DFT results

Calculations on CoNiPd in P3m1 with GGA-PBEsol yield a unit cell volume of 35.99 Å³ and a number of formula units Z of 1.
Calculations on barium chromate(V) (Ba3Cr2O8) in C2 with r²SCAN+U+rVV10 yield a unit cell volume (Z = 2) of 401.2 Å³.
With HSEsol, we obtain for BiPd2 in Cmc21 a unit cell volume of 435.9 Å³ and a number of formula units Z of 8.
Calculations on Fe2Pd9Ta in P4/mmm with r²SCAN yield a unit cell volume of 176.4 Å³ and a number of formula units Z of 1.
Calculations on cesium lead fluoride (CsPbF3) in R3c with r²SCAN+rVV10 yield a unit cell volume (hexagonal axes, 30 atoms) of 643.8 Å³.
With DFT-LDA, we obtain for tetradymite-type Sb2SeTe2 in R-3m a unit cell volume (hexagonal axes, 15 atoms) of 442.2 Å³ and a volume per atom of 29.48 Å³.
With r²SCAN, we obtain for Hf2ZrTiO8 in Cm a unit cell volume (24 atoms) of 321.1 Å³.
Calculations on Cs2NaCrF6 in R-3m with r²SCAN+U yield a unit cell volume (hexagonal axes, 60 atoms) of 1018 Å³.